Within PET-OMat-S (machine-learned potential), monoclinic Zn$_{2}$SSe [Cm] is found to have a relative energy vs. Pm ordering of 1.680 meV per atom.